{"compound": "Ga4Au4Rb", "space_group": "I4/m, tetragonal", "method": "r²SCAN", "interband ε2 (0.5 eV)": 12, "interband ε2 (0.75 eV)": 20, "interband ε2 (1 eV)": 31, "interband ε2 (1.25 eV)": 29, "interband ε2 (1.5 eV)": 29, "interband ε2 (2 eV)": 32}
{"compound": "1T-vanadium(IV) sulfide", "space_group": "P-3m1, trigonal", "system": "Al at the vanadium position, 25% Al", "method": "AM05", "density of states within about 0.4 eV of the Fermi level [states/eV per atom]": 0.651, "spin polarisation near the Fermi level [%]": 27.61, "net spin moment of the cell [μB]": 1.174, "largest spin moment on one atom [μB]": 0.438}
{"compound": "amorphous Sc0.8Y0.2O1.5/1L MoS2 interface", "method": "r²SCAN with hybrid band edges", "remark": "a learned potential made the glass; this method failed its lab check", "electron barrier [eV]": 3.212}
{"compound": "yttrium hexacyanocobaltate(III)", "space_group": "P63/mmc, hexagonal", "system": "(0001) face, terminated by half a layer of Co, with 3 C beneath", "method": "r²SCAN", "mean surface energy [J/m²]": 0.89, "filled surface states above valence top [eV]": 2.79, "empty surface states below conduction bottom [eV]": 1.67, "mean tensile surface stress averaged over directions [N/m]": 0.2}